Computed values

r²SCAN+rVV10 run on BiCa2BaNa3Sb2 (space group Amm2) finished: electron effective mass along the c axis = 0.37 m_0, me*[100] = 0.42 m_0, conduction-band effective mass along b = 0.74 m_0
r²SCAN+rVV10 run on KMnVTe3 (space group P21/m) finished: conduction-band effective mass along b = 5.7 m_0, conduction-band effective mass at 2° from the c axis = 25 m_0
r²SCAN+rVV10 run on Zr6CrI12 (space group R-3) finished: mn* parallel to the (001) plane = 6.9 m_0, electron effective mass along the c axis = 0.91 m_0
r²SCAN+U run on VAlO3 (space group P2_1/m) finished: me*[100] = 2.5 m_0, electron effective mass perpendicular to the ab plane = 21 m_0, conduction-band effective mass along b = 33 m_0
r²SCAN+U run on Fe2SmBaO5 (space group P4/mmm) finished: mn* parallel to the (001) plane = 8.8 m_0, electron effective mass along the c axis = 6.1 m_0
r²SCAN run on TiNpBaO6 (space group P-31c) finished: mn* parallel to the (001) plane = 9.5 m_0